{"formula": "MnAl6", "sg": "Cmcm", "xc": "MS2", "cell volume (Z = 4) [Å³]": 418.4}
{"formula": "gamma-Ge3N4", "sg": "Fd-3m", "xc": "HSE", "cell volume (Z = 8) [Å³]": 549.4}
{"formula": "Gd3MgCd12", "sg": "P-6m2", "xc": "PET-OMat-S (machine-learned potential)", "cell volume [Å³]": 386.2, "number of formula units Z": 1}
{"formula": "hexagonal YInO3", "sg": "P6_3cm, No. 185", "xc": "HSE06+D3", "cell volume (Z = 6) [Å³]": 409.2}
{"formula": "YLuAgO2", "sg": "I4mm, No. 107", "xc": "r²SCAN", "cell volume [Å³]": 175.4, "number of formula units Z": 2, "volume per atom [Å³]": 17.54}
{"formula": "LaAl2C2", "sg": "P-3m1, No. 164", "xc": "GGA-PBEsol", "cell volume [Å³]": 68.88, "number of formula units Z": 1}
{"formula": "K2SnBr4", "sg": "C2/m, No. 12", "xc": "HSE", "cell volume (14 atoms) [Å³]": 510.0, "volume per atom [Å³]": 36.43}
{"formula": "BaSrCuSi2O7", "sg": "P2_1, No. 4", "xc": "HSE", "cell volume [Å³]": 350.1, "number of atoms in the cell": 24}
{"formula": "ZnCr2O7", "sg": "P2_1, No. 4", "xc": "r²SCAN", "cell volume (Z = 2) [Å³]": 320.4, "volume per atom [Å³]": 16.02}
{"formula": "Li2TeCl6", "sg": "P321", "xc": "r2SCAN+rVV10", "cell volume [Å³]": 609.1, "number of atoms in the cell": 27, "volume per atom [Å³]": 22.56}
{"formula": "IrCoNi2Si4", "sg": "Pm, No. 6", "xc": "GGA-PBEsol", "cell volume (8 atoms) [Å³]": 98.94}
{"formula": "BaCu2SiP3", "sg": "Ama2", "xc": "r²SCAN", "cell volume (28 atoms) [Å³]": 544.6, "volume per atom [Å³]": 19.45}
{"formula": "GaAl5N5P", "sg": "P3m1, No. 156", "xc": "DFT-LDA", "cell volume (Z = 1) [Å³]": 138.8}
{"formula": "Cd2ZnS3", "sg": "I-4m2", "xc": "AM05", "cell volume (Z = 2) [Å³]": 280.3}
{"formula": "TaRu2RhAl2", "sg": "P4mm", "xc": "SG4", "cell volume [Å³]": 84.50, "number of formula units Z": 1}
{"formula": "Ir3Pt", "sg": "R-3m, No. 166", "xc": "DFT-LDA", "cell volume (hexagonal axes, 12 atoms) [Å³]": 168.8}
{"formula": "Mg2Ga2Al", "sg": "P4/mbm, No. 127", "xc": "r²SCAN", "cell volume (10 atoms) [Å³]": 188.9}
{"formula": "CuFeSb", "sg": "P4/nmm, No. 129", "xc": "r²SCAN", "cell volume [Å³]": 95.67, "number of formula units Z": 2, "volume per atom [Å³]": 15.94}
{"formula": "BaSc2OTe2", "sg": "P4/mmm, No. 123", "xc": "r²SCAN", "cell volume (Z = 1) [Å³]": 151.9}
{"formula": "ThGa", "sg": "I4_1/amd, No. 141", "xc": "GGA-PBE", "cell volume (16 atoms) [Å³]": 412.5, "volume per atom [Å³]": 25.78}
{"formula": "C6H4BCl3N2Te", "sg": "C2/m", "xc": "rVV10", "cell volume (68 atoms) [Å³]": 986.3}
{"formula": "FeOCl", "sg": "Pca21", "xc": "r2SCAN+U", "cell volume (12 atoms) [Å³]": 256.3, "volume per atom [Å³]": 21.36}
{"formula": "kesterite Cu2ZnGeSe4", "xc": "r2SCAN+D3", "cell volume [Å³]": 342.2, "number of formula units Z": 2}
{"formula": "WMn", "sg": "Cmmm, No. 65", "xc": "PET-OMat-S (machine-learned potential)", "cell volume [Å³]": 55.69, "number of formula units Z": 2}
{"formula": "TaPt3", "sg": "Pmmn, No. 59", "xc": "r2SCAN+rVV10", "cell volume (Z = 2) [Å³]": 123.5}
{"formula": "MgSi5", "sg": "P2_1/m, No. 11", "xc": "r²SCAN", "cell volume [Å³]": 232.2, "number of formula units Z": 2, "volume per atom [Å³]": 19.35}
{"formula": "Mg2SSe", "sg": "P-4m2, No. 115", "xc": "r2SCAN+D3(BJ)", "cell volume [Å³]": 95.75, "number of formula units Z": 1}
{"formula": "WMo3N2", "sg": "Imm2", "xc": "MACE-MPA-0 (machine-learned potential)", "cell volume (12 atoms) [Å³]": 147.0}
{"formula": "In5GaN4As2", "sg": "P31m, No. 157", "xc": "BLYP", "cell volume (12 atoms) [Å³]": 246.1, "volume per atom [Å³]": 20.51}
{"formula": "La2PbSnO6", "sg": "R-3", "xc": "PET-OMAD-S (machine-learned potential)", "cell volume (hexagonal axes) [Å³]": 498.4, "number of formula units Z": 3}
{"formula": "TaWMoAs3", "sg": "R3, No. 146", "xc": "HSE", "cell volume (hexagonal axes) [Å³]": 293.0, "number of formula units Z": 3, "volume per atom [Å³]": 16.28}
{"formula": "Ca2Cu2Sn3", "sg": "C2/m, No. 12", "xc": "r²SCAN", "cell volume (Z = 2) [Å³]": 319.5}